DFT results

L12 ScPt3 in Pm-3m was studied in DFT (PBEsol), where its electron-phonon mass enhancement parameter λ equals 0.291 and its electronic MFP λ$_e$ (T = 300 K) equals 9.223 nm.

zinc blende GaP was studied in PET-OMAD-S (machine-learned potential), where its mean κ$_{lat}$ (T = 300 K) equals 95.45 W/mK and its lattice thermal conductivity (κ$_{xx}$ + κ$_{yy}$ + κ$_{zz}$)/3 at 300 K with one isotope per element equals 106.3 W/mK. In experiments on it, the thermal conductivity is 110 W/(m K) (300 K).